DFT results

r²SCAN gives ZnFe₁₄Cr (Cmmm) a μ_0M_s of 2.05 T and an electron spin polarisation at εF of -21 %.

r²SCAN+rVV10 with HSE06 band edges gives the Hgᵢ defect in HgNO₄H (P2₁/c) (in equilibrium with the competing phases the host would decompose into) (remark: further charges may be stable) a defect formation energy at the valence band maximum (q = +2) of -1.93 eV and a defect formation energy at the valence band maximum (q = 0) of 2.19 eV.

r²SCAN gives Cu₅Co₂ (I4/mmm) a magnetic moment of 0.52 μB/atom.

r²SCAN gives MnMo₈ (I4/mmm) an orbital-resolved DOS at EF for Mo 4d (eV⁻¹ per Mo atom) of 0.54 and an orbital-resolved DOS at EF for Mn 3d (eV⁻¹ per Mn atom) of 0.63.